Q: What does DFT-r2SCAN give for BaCu$_3$Ga$_5$ [P2$_1$/c, No. 14]?
A: The cell volume V (Z = 8) is 1319 Å³ and the volume per atom is 18.32 Å³.

Q: What does r2SCANh give for Cd$_2$HgMgO$_4$ [Cmmm, No. 65]?
A: The unit-cell volume is 199.4 Å³ and the number of formula units Z is 2.

Q: What does DFT-PBE give for C$_2$Pb$_5$Si$_3$ [Cm, No. 8]?
A: The unit cell volume is 485.8 Å³ and the number of formula units Z is 2.

Q: What does DFT-PBEsol give for MoSi$_3$Ti$_3$W$_2$ [I4mm, No. 107]?
A: The conventional cell volume is 263.6 Å³ and the number of atoms in the cell is 18.

Q: What does r2SCAN+SOC give for Li3Bi [Immm]?
A: The unit cell volume is 150.4 Å³ and the number of atoms in the cell is 8.

Task: estimate the DFT-HSE06 result for MgAu2SiS2Se2 [C2] (remark: doubtful: it relaxed to a cell whose proportions differ from the given one's by over 8%).
Answer: volume of the conventional unit cell 398.0 Å³ and number of atoms in the cell 16

Q: What does DFT-PBEsol give for C$_3$Ta$_4$Zr$_2$ [P31m, No. 157]?
A: The volume of the conventional unit cell (Z = 1) is 130.1 Å³.

Task: estimate the DFT-PBE result for Ag$_3$Al$_3$Ni [Cm, No. 8].
Answer: conventional cell volume (14 atoms) 218.8 Å³ and volume per atom 15.63 Å³

Q: What does rev-vdW-DF2 give for Ge$_2$Hf$_2$NbTa [P-4m2, No. 115]?
A: The unit cell volume is 110.6 Å³, the number of formula units Z is 1 and the volume per atom is 18.44 Å³.

Q: What does PET-OMAD-S (machine-learned potential) give for B1 silver fluoride?
A: The unit cell volume (8 atoms) is 116.4 Å³.

Task: estimate the DFT-r2SCAN result for HfPSbZr [R3m, No. 160].
Answer: unit-cell volume (hexagonal axes) 251.2 Å³, number of atoms in the cell 12 and volume per atom 20.94 Å³

Task: estimate the DFT-HSE06 result for ZnGeAs2 [P-42c].
Answer: cell volume 364.0 Å³ and number of atoms in the cell 16

Task: estimate the DFT-PBE result for GeHfTe$_4$ [Cmc2$_1$, No. 36].
Answer: unit cell volume 768.7 Å³ and number of formula units Z 4

Q: What does DFT-PBEsol give for Ga5P2AsSb2 [Cm]?
A: The unit cell volume is 473.9 Å³ and the number of formula units Z is 2.

Task: estimate the DFT-PBEsol result for chalcopyrite AgGaSe2 [I-42d].
Answer: unit cell volume 389.0 Å³ and number of formula units Z 4

Q: What does DFT-PBEsol give for SnPbSe2 [P4/mmm]?
A: The unit cell volume is 109.6 Å³, the number of formula units Z is 1 and the volume per atom is 27.40 Å³.

Q: What does PET-OMat-S (machine-learned potential) give for cubic CaCrO$_3$ (remark: not the ground state)?
A: The volume of the conventional unit cell is 55.22 Å³ and the number of atoms in the cell is 5.

Q: What does DFT-r2SCAN give for Ni$_2$RuSi$_6$ [P-3m1, No. 164]?
A: The volume of the unit cell (Z = 1) is 122.1 Å³ and the volume per atom is 13.57 Å³.

Task: estimate the DFT-r2SCAN result for BaGa$_2$Te$_4$ [P4/nbm, No. 125].
Answer: unit-cell volume (14 atoms) 501.5 Å³

Q: What does DFT (LDA) give for gallium nitride (GaN) [P4$_2$/mnm, No. 136]?
A: The cell volume is 92.56 Å³ and the number of atoms in the cell is 8.

Task: estimate the DFT-r2SCAN result for LiBa2AgBr6 [R3].
Answer: conventional cell volume (hexagonal axes, Z = 3) 962.4 Å³ and volume per atom 32.08 Å³

Task: estimate the rev-vdW-DF2 result for WMo2S2Se4 [Cm].
Answer: volume of the conventional unit cell 354.9 Å³ and number of formula units Z 2

Q: What does AM05 give for Zr4GaSiC2 [P-6m2]?
A: The unit-cell volume (Z = 1) is 129.3 Å³.

Task: estimate the PET-OMAD-S (machine-learned potential) result for C$_2$SiTi [P-4m2, No. 115].
Answer: volume of the conventional unit cell 46.61 Å³ and number of formula units Z 1